First-principles data

| formula | symmetry | theory | result |
|---|---|---|---|
| CrSi | Pm-3m | PET-OMat-S (machine-learned potential) | unit-cell volume 24.14 Å³; number of formula units Z 1 |
| Na2ReSe4 | P-62m | PBE | cell volume V 486.2 Å³; number of atoms in the cell 21 |
| PtBiAs | P2$_{1}$3 | SevenNet-l3i5 (machine-learned potential) | cell volume V 268.4 Å³; number of atoms in the cell 12; volume per atom 22.37 Å³ |
| Pb$_{2}$GeS$_{4}$ | C2/c | r2SCAN | cell volume V 819.8 Å³; number of atoms in the cell 28 |